DFT results

a-Nb$_{0.9}$Sm$_{0.1}$O$_{1.75}$N$_{0.44}$ deposited on monolayer WSe$_{2}$; dielectric-dependent PBE0 (remark: a learned potential made the glass; this method failed its lab check; 4f levels left out); calculated insulator gap 3.932 eV
amorphous Zr0.7B0.3O1.35N0.34 on 4H-SiC; dielectric-dependent PBE0 (remark: a learned potential made the glass); calculated insulator gap 4.655 eV
a-Al$_{0.9}$Y$_{0.1}$O$_{1.5}$ deposited on 4H-SiC; dielectric-dependent PBE0 (remark: a learned potential made the glass); calculated insulator gap 7.049 eV
amorphous Ta2Zr2O9 on GaN; dielectric-dependent PBE0 (remark: a learned potential made the glass); calculated insulator gap 5.55 eV
amorphous Sc0.8Si0.2O1.6 on monolayer WS2; dielectric-dependent PBE0 (remark: a learned potential made the glass; this method failed its lab check); calculated insulator gap 6.485 eV
a-Er$_{0.5}$Si$_{0.5}$O$_{1.07}$N$_{0.46}$ deposited on GaN; dielectric-dependent PBE0 (remark: a learned potential made the glass; 4f levels left out); calculated insulator gap 5.495 eV
amorphous Ga0.5Si0.5O1.27N0.32 on 4H-SiC; dielectric-dependent PBE0 (remark: a learned potential made the glass); calculated insulator gap 5.476 eV
a-CaO deposited on 4H-SiC; dielectric-dependent PBE0 (remark: a learned potential made the glass); calculated insulator gap 4.768 eV
amorphous Hf0.8La0.2O1.38N0.35 on 4H-SiC; dielectric-dependent PBE0 (remark: a learned potential made the glass); calculated insulator gap 4.651 eV
a-Sr$_{0.8}$Si$_{0.2}$O$_{1.2}$ deposited on 4H-SiC; dielectric-dependent PBE0 (remark: a learned potential made the glass); calculated insulator gap 5.087 eV